- Cu3 S3 Ta1 Te1 in R3m, #160, applied [0001]–[1-100] shear of +1.12%: DFT-PBEsol E(ε) − E(0) 0.293 meV atom⁻¹, σ_shear 0.396 GPa
- Cd2 Pb3 S8 Sn3 in Pmm2, #25, +1.5% uniaxial deformation along [100]: DFT-PBEsol E(ε) − E(0) 0.994 meV atom⁻¹, uniaxial stress σ (positive in tension) 0.985 GPa
- Pd2In3 in P-3m1, -0.8% biaxial strain in the (0001) plane: DFT-r2SCAN (remark: doubtful: the k-mesh, or the interpolation on it, may be too coarse) E(ε) − E(0) 1.244 meV atom⁻¹, average in-plane normal stress (+ tensile, − compressive) -1.404 GPa
- As1 Cu1 O4 Pb1 in P-1, #2, +0.75% (001) biaxial strain: PET-OMat-S (machine-learned potential) (remark: doubtful: a label or description may not fit the structure that was computed) E(ε) − E(0) 0.277 meV atom⁻¹, average in-plane normal stress (+ tensile, − compressive) 0.416 GPa
- Ag3 Pt1 in Pm-3m, #221, -1% (111) biaxial strain: PET-OMAD-S (machine-learned potential) E(ε) − E(0) 2.556 meV atom⁻¹, average in-plane normal stress (+ tensile, − compressive) -2.643 GPa
- Hg1 Mg4 S2 Se3 in R3m, #160, applied [11-20]–[0001] shear of +1.2%: DFT-PBEsol E(ε) − E(0) 0.156 meV atom⁻¹, σ_shear 0.165 GPa
- Cd3 Ge1 S3 Te1 in Amm2, #38, (001) biaxial strain, ε∥ = -4.5%, ε⊥ = 0: DFT-HSE06 (remark: doubtful: two programs disagree under PBEsol) E(ε) − E(0) 38.07 meV atom⁻¹
- Ag2 Cu1 Mg1 in I4/mmm, #139, -1.2% (110) biaxial strain: EAM (force field) E(ε) − E(0) 2.450 meV atom⁻¹, average in-plane normal stress (+ tensile, − compressive) -1.941 GPa
- Ge1 N2 O1 Si1 in Cm, #8, +1.5% (001) biaxial strain: DFT-r2SCAN E(ε) − E(0) 4.712 meV atom⁻¹, average in-plane normal stress (+ tensile, − compressive) 4.157 GPa
- C2 Cu1 Na1 in P4/mmm, #123, -1% (110) biaxial strain: PET-OMAD-S (machine-learned potential) E(ε) − E(0) 2.725 meV atom⁻¹, average in-plane normal stress (+ tensile, − compressive) -2.654 GPa